{"compound": "LiTiB₃", "space_group": "R-3m, #166", "method": "r2SCAN", "magnetic moment per formula unit [μB]": 0.00}
{"compound": "Yb₂O₃", "space_group": "R-3c, #167", "method": "r2SCAN+rVV10", "magnetic moment per formula unit [μB]": 2.0}